DFT results

Mn$_3$RhPd$_{12}$ [P4/mmm]; r2SCAN; saturation magnetization 0.87 T; spin polarization P at the Fermi energy -58 %
Cu$_2$Cr$_3$HfSe$_8$ [R$\bar{3}$m], 600 K; r2SCAN (remark: metallic, and in good metals electrons carry most of the heat; the lattice part leaves out scattering by electrons, so may be too high); phonon thermal conductivity along the a axis 2.6 W m⁻¹ K⁻¹; κ$_L$,b 2.6 W m⁻¹ K⁻¹; c-axis lattice thermal conductivity 2.1 W m⁻¹ K⁻¹
Ca$_2$Ga$_5$Al$_3$ [P$\bar{4}$m2]; r2SCAN; imaginary part of the interband dielectric function at 0.5 eV 34; imaginary part of the interband dielectric function at 0.75 eV 19; imaginary part of the interband dielectric function at 1 eV 18; imaginary part of the interband dielectric function at 1.25 eV 19; imaginary part of the interband dielectric function at 1.5 eV 24; imaginary part of the interband dielectric function at 2 eV 35
Zr5TaRu6 [Immm]; r2SCAN; 4d-projected electron count per Zr site in the occupied bands 2.9; mean energy of the filled zirconium 4d states measured from the Fermi level -3.22 eV; 5d-projected electron count per Ta site in the occupied bands 3.7; mean energy of the filled tantalum 5d states measured from the Fermi level -3.45 eV; 4d-projected electron count per Ru site in the occupied bands 7.4; mean energy of the filled ruthenium 4d states measured from the Fermi level -3.13 eV
Au$_7$In$_2$Bi [Cmmm]; r2SCAN; DOS(E$_F$) (with SOC) 0.36 per eV per atom
FeRh$_3$Bi$_{12}$ [R$\bar{3}$], double counting: fixed, bands: r2scan, kelvin: 600; r2SCAN+DMFT at 600 K with a fixed double counting, paramagnetic; paramagnetic DMFT band gap 0.0 eV; maximum single-axis long-lived local moment of the paramagnetic phase from DMFT 1.04 μ_B; largest DMFT instantaneous on-site magnetic moment (z component) 1.88 μ_B
GaAs(110) [F$\bar{4}$3m] covered by NaBr(100) [Fm$\bar{3}$m]; r2SCAN+rVV10; separation work 0.187 J/m^2; shortest film–substrate distance 2.95 Å; interfacial dipole shift -0.546 eV
Ni$_8$Rh$_2$Ge [C2/m]; r2SCAN; μ_Rh 0.67 μ_B
Cu5ZnP [P4/mmm]; r2SCAN; rigidity modulus 48.3 GPa; elastic modulus (E) 130 GPa; lateral contraction ratio ν 0.34; ρ 7.81 g/cm³; K 138 GPa; universal anisotropy index (5G_V/G$_R$ + K$_V$/K$_R$ − 6) 0.85
EuScGe [I4/mmm]; r2SCAN; E$_f$ -0.8 eV per atom
Sc$_3$IrO [R$\bar{3}$c], 193Ir Mössbauer spectrum; r2SCAN; Ir isomer shift δ (vs. Ir metal) 1.86 mm/s
C2H7NO3S [P21/c]; r2SCAN+rVV10; elastic constant C$_{11}$ 40.2 GPa; elastic constant C$_{12}$ 18.6 GPa; elastic constant C$_{13}$ 19.0 GPa; elastic constant C$_{22}$ 57.0 GPa; elastic constant C$_{23}$ 19.4 GPa; elastic constant C$_{33}$ 21.0 GPa